DFT results

Compound & Space group & Method & DOS near EF (about ±0.4 eV) [states/eV per atom] & Spin polarization P close to the Fermi level [%] & Maximum spin magnetic moment on a single atom [μB] \\
\hline
Co4Fe3Ni & P-4m2 & DFT-r2SCAN & 0.655 & -60.76 & 2.996 \\